First-principles data

When Co<sub>2</sub>LuNaF<sub>8</sub> (I422, #97) is calculated with PBE+U, the net moment is 0.00 μB/formula unit.
We ran WC on CuPd<sub>3</sub>Fe (Cmcm, #63) and found that its net moment is 3.99 μB/formula unit.
We ran r2SCAN on GaAcSi (Pmma, #51) and found that its net moment is 0.00 μB/formula unit.
We ran r2SCAN+U on CuAgNaF<sub>6</sub> (P4<sub>2</sub>nm, #102) and found that its net moment is 0.00 μB/formula unit.